| formula | space group | system | theory | remark | result |
|---|---|---|---|---|---|
| zincblende SiGe | F$\bar{4}$3m | ($\mathrm{As_{Si}}$–$\mathrm{Ga_{Si}}$) defect complex, an ordered alloy | HSE06 | As_Si–Ga_Si(0) can rearrange into a lower defect | total magnetisation (charge state 0) 0 μ_B |
| baddeleyite (ZrO$_2$) | - | ($\mathrm{F_{O}}$–$\mathrm{Sr_{Zr}}$) defect complex | HSE06 | the host may rearrange around F_O–Sr_Zr(+1) | total magnetisation (charge state +1) 0 μ_B |
| cuprite Cu$_2$O | - | $\mathrm{Cl_{O}}$ | HSE06 | - | total magnetisation (charge state +1) 0 μ_B |
| quartz (SiO$_2$) | P3$_2$21 | ($\mathrm{Ga_{Si}}$–$\mathrm{Mg_{Si}}$) defect complex | HSE06 | Ga_Si–Mg_Si(-3) may not be converged | total magnetisation (charge state -3) 0 μ_B |
| rutile SnO2 | P42/mnm | Al on Sn's site next to F on O's site | HSE06 | - | total magnetisation (charge state +1) 1 μ_B; total magnetisation (charge state 0) 0 μ_B |
| 4H-SiC | P63mc | N on C's site next to a vacancy of C | HSE06 | - | total magnetisation (charge state +3) 0 μ_B; total magnetisation (charge state +2) 1 μ_B; total magnetisation (charge state +1) 0 μ_B; total magnetisation (charge state 0) 1 μ_B; total magnetisation (charge state -1) 0 μ_B |
| wurtzite GaN | P6$_3$mc | ($\mathrm{V_{Ga}}$–$\mathrm{F_{i}}$) defect complex | HSE06 | v_Ga–F_i can rearrange into a lower defect | total magnetisation (charge state -1) 1 μ_B; total magnetisation (charge state -2) 0 μ_B |
| c-BN | - | ($\mathrm{C_{B}}$–$\mathrm{S_{N}}$) defect complex | HSE06 | C_B–S_N(0) can rearrange into a lower defect; C_B–S_N can rearrange into a lower defect | total magnetisation (charge state 0) 0 μ_B |
| zincite (ZnO) | - | ($\mathrm{Li_{Zn}}$–$\mathrm{S_{O}}$) defect complex | HSE06 | Li_Zn–S_O(+3) has rearranged away from the named sites; Li_Zn–S_O(+3) may not be converged | total magnetisation (charge state +3) 0 μ_B |
| beta-Ga$_2$O$_3$ | C2/m | ($\mathrm{Al_{Ga}}$–$\mathrm{Ge_{Ga}}$) defect complex | HSE06 | - | total magnetisation (charge state +1) 0 μ_B |
| anatase TiO$_2$ | I4$_1$/amd | ($\mathrm{N_{O}}$–$\mathrm{H_{i}}$) defect complex | HSE06 | the host may rearrange around N_O–H_i(+8); N_O–H_i(+8) may not be converged | total magnetisation (charge state +8) 0 μ_B |
| β-Si3N4 | P63/m | C on N's site next to Hf on Si's site | HSE06 | some electrons of C_N–Hf_Si(-2) may be the host's own | total magnetisation (charge state -2) 1 μ_B |